First-principles data

| Compound | Symmetry | Method | Result |
|---|---|---|---|
| orthorhombic nickel monosilicide | No. 62 | DFT (r2SCAN) | volume of the unit cell 95.13 Å³; number of atoms in the cell 8; volume per atom 11.89 Å³ |
| MgV2(AsO4)2F2 | No. 1 | r2SCAN+U | cell volume V 185.2 Å³; number of formula units Z 1 |
| C18H12Br4 | P-1 | BEEF-vdW | unit cell volume 491.8 Å³; number of atoms in the cell 34 |
| Al4NSb3 | No. 121 | r2SCAN-L | cell volume (16 atoms) 365.1 Å³ |